First-principles data

## largely disordered Nb₃La in contact with a-ZrO₂
r2SCAN results
remark: a learned potential made the glass
work function of the parted electrode: 3.041 eV
unrelaxed work of separation: 3.823 J/m²

## largely disordered TiZn on amorphous ZrO2
r2SCAN results
remark: a learned potential made the glass
work function of the parted electrode: 3.670 eV
unrelaxed work of separation: 3.366 J/m²

## largely disordered Pb3Al on amorphous ZrO2
r2SCAN results
remark: a learned potential made the glass
work function of the parted electrode: 3.951 eV
unrelaxed work of separation: 0.756 J/m²

## W₃In in contact with a-Al₂O₃
r2SCAN results
remark: a learned potential made the glass
work function of the parted electrode: 4.320 eV
unrelaxed work of separation: 0.858 J/m²

## HfZr on amorphous Al2O3
r2SCAN results
remark: a learned potential made the glass
work function of the parted electrode: 3.483 eV
unrelaxed work of separation: 3.800 J/m²

## crystalline AlTc in contact with a-Al₂O₃, with 7 O/nm² at the interface
r2SCAN results
remark: a learned potential made the glass
work function of the parted electrode: 4.769 eV
unrelaxed work of separation: 2.986 J/m²